Computed values

BiInS3 in P21/m by r2SCAN meta-GGA => conventional cell volume (10 atoms) 257.1 Å³
NiMnF₆ in R3̄, #148 by HSE06 hybrid DFT => volume of the unit cell (hexagonal axes) 293.5 Å³, number of atoms in the cell 24
CuFeBr₄ in P4̄2c, #112 by r2SCAN meta-GGA => volume of the conventional unit cell (12 atoms) 350.5 Å³
HfCoNi₂Si₄ in Pm, #6 by SevenNet-l3i5 (machine-learned potential) => volume of the conventional unit cell (Z = 1) 110.0 Å³
Pb₄SnS₃Te₂ in Imm2, #44 by DFT-LDA => volume of the unit cell 555.1 Å³, number of atoms in the cell 20
otavite (cadmium carbonate) by SevenNet-l3i5 (machine-learned potential) => cell volume V (hexagonal axes, 30 atoms) 361.7 Å³
MnP-type iridium monosilicide in Pnma, #62 by HSEsol+SOC => unit cell volume 109.4 Å³, number of formula units Z 4, volume per atom 13.68 Å³
Cd2HgZn3Se6 in P3m1 by GGA-PBEsol => cell volume V (Z = 1) 304.6 Å³
Ca₂BiTaO₆ in Fm3̄m, #225 by r2SCAN meta-GGA => unit-cell volume (40 atoms) 604.5 Å³, volume per atom 15.11 Å³
Mn₂PdAu in Fm3̄m, #225 by rVV10 (remark: not the ground state) => unit cell volume (16 atoms) 259.0 Å³
KGaSe₂ in I4/mcm, #140 by r²SCAN+rVV10 => unit-cell volume 409.1 Å³, number of atoms in the cell 16
Au3InSb2 in P-62m by r²SCAN+rVV10 => volume of the conventional unit cell (12 atoms) 274.1 Å³
SnAs₂O₇ in P2₁2₁2₁, #19 by r²SCANh => conventional cell volume (Z = 4) 609.2 Å³
Nb₂Pd in I4/mcm, #140 by DFT-LDA => cell volume V 200.5 Å³, number of atoms in the cell 12
Heusler MnCo₂Si by DFT-LDA => unit cell volume (Z = 4) 167.0 Å³
InGa₂P₃ in I4̄m2, #119 by GGA-PBEsol => volume of the conventional unit cell (12 atoms) 261.1 Å³
Zr₃In in P6₃/mmc, #194 by mBEEF => unit cell volume 177.1 Å³, number of formula units Z 2
Au₂CuSn₃ in R3̄c, #167 by r2SCAN meta-GGA => unit-cell volume (hexagonal axes) 778.5 Å³, number of formula units Z 6
double perovskite K₂AgSbCl₆ by PET-OMat-S (machine-learned potential) => unit-cell volume 1225 Å³, number of atoms in the cell 40
Tl₃TaSe₄ (thallium tantalum selenide) in I4̄3m, #217 by GGA-PBE => cell volume (16 atoms) 525.1 Å³, volume per atom 32.82 Å³
MgGeSb2 in Pna21 by PET-OMat-S+D3(BJ) (machine-learned potential) => volume of the conventional unit cell 499.0 Å³, number of atoms in the cell 16, volume per atom 31.19 Å³
La2CCl in R-3m by GGA-PBE => cell volume (hexagonal axes) 285.4 Å³, number of atoms in the cell 12, volume per atom 23.78 Å³
ZrNiZn₃ in P2₁/m, #11 by PET-OMat-S (machine-learned potential) => unit cell volume 153.3 Å³, number of atoms in the cell 10
ZrNiGa₅ in P4/mmm, #123 by r2SCAN meta-GGA => volume of the unit cell (Z = 1) 112.5 Å³